{"formula": "intermetallic NiZn", "sg": "I41/amd", "xc": "r2SCAN", "magnetization M [μ_B/atom]": 0.00}
{"formula": "Ba2N", "sg": "R-3m", "xc": "PBEsol", "in-plane ρ0 × λ (⊥ c) [10⁻¹⁶ Ω m²]": 21.72, "ρλ product along [001] [10⁻¹⁶ Ω m²]": 84.17}
{"formula": "intermetallic GdMg2Ag", "sg": "Fm-3m", "xc": "r2SCAN", "enthalpy of formation [eV/atom]": -0.07}
{"formula": "ferrous fluoride", "sg": "P-3m1", "xc": "r2SCAN+U+rVV10", "magnetization M [μ_B/atom]": 0.67, "expt.": "FeF2 (amorphous): saturation moment per atom 1.3 μB (film, approximate; saturated at high field, below 21 K, magnetization)"}
{"formula": "intermetallic AuAlGa", "sg": "R-3m", "case": "2/2 superlattice", "xc": "PBEsol", "bulk modulus B0 [GPa]": 104}
{"formula": "cadmium silver antimonide (CdAgSb)", "sg": "F-43m", "xc": "PET-OMAD-S (machine-learned potential)", "lowest zone-center optical phonon frequency (negative if imaginary) [cm-1]": 89.58}
{"formula": "BaZrTeO6", "sg": "P312", "xc": "r2SCAN", "magnetization M [μ_B/atom]": 0.00}
{"formula": "intermetallic Y3Mg2Tl", "sg": "P-3m1", "xc": "WC", "cell volume per atom [Å3/atom]": 26.3}
{"formula": "chromium niobate", "sg": "I41md", "xc": "r2SCAN+U", "enthalpy of formation [eV/atom]": -2.75}
{"formula": "ordered Hf0.5Zr0.5O2", "sg": "P21/c", "xc": "r2SCAN", "calculated Kane energy parameter of the lowest vertical band-to-band transition [eV]": 0.00}
{"formula": "nickel palladium silicide (NiPdSi)", "sg": "Pnma", "xc": "r2SCAN", "cell volume per atom [Å3/atom]": 12.4}
{"formula": "cesium thallium silver selenide (CsTlAg2Se2)", "sg": "P4mm", "xc": "r2SCAN+rVV10", "cell volume per atom [Å3/atom]": 28.1}
{"formula": "beta-magnesium molybdate", "xc": "r2SCAN+rVV10", "mass density [g/cm³]": 3.86, "E_compound − E_competing phases [meV/atom]": 18, "E_coh [eV/atom]": 5.71}
{"formula": "half-Heusler TiNiSi", "case": "P = 5 GPa", "xc": "LDA", "calculated band gap Eg [eV]": 0.81}
{"formula": "actinium indium selenide (AcInSe2)", "sg": "R-3m", "xc": "r2SCAN", "cell volume per atom [Å3/atom]": 34.2}
{"formula": "SnPo", "sg": "Fm-3m", "xc": "r2SCAN+rVV10", "mass density [g/cm³]": 8.07, "E_coh [eV/atom]": 3.10, "total DOS at the Fermi energy [per eV per atom]": 0.015}
{"formula": "ordered W0.5Mo0.5", "sg": "P21/m", "case": "in the TiMo lattice", "xc": "PBEsol", "average nearest-neighbor distance ⟨dNN⟩ [angstrom]": 2.630, "W-site bond length averaged over the 14 nearest neighbours [angstrom]": 2.903}
{"formula": "ScAlN2", "sg": "P3m1", "case": "-4.5% biaxial strain in the (0001) plane", "xc": "PBE", "calculated band gap Eg [eV]": 2.76}
{"formula": "lithium nickel fluoride (LiNiF3)", "sg": "R3c", "xc": "PBE+U", "remark": "without LO-TO splitting", "maximum zone-center phonon frequency (no LO-TO splitting) [cm-1]": 476}
{"formula": "YAu8In", "sg": "Pm", "xc": "PBE", "shear modulus [GPa]": 18.2, "modulus of elasticity [GPa]": 52}
{"formula": "rubidium scandium hafnium oxide (RbScHfO4)", "sg": "P21/m", "xc": "HSE06", "calculated band gap Eg [eV]": 5.75}
{"formula": "cesium nickel oxide (Cs3Ni2O4)", "sg": "Cmcm", "xc": "r2SCAN+rVV10", "enthalpy of formation [eV/atom]": -1.41}
{"formula": "Be2SnF6", "sg": "Cmmm", "xc": "r2SCAN+rVV10", "mass density [g/cm³]": 3.94, "E_compound − E_competing phases [meV/atom]": 103, "E_coh [eV/atom]": 4.90}
{"formula": "RbGaS2", "sg": "C2/c", "xc": "r2SCAN", "r2SCAN high-frequency relative permittivity": 3.65}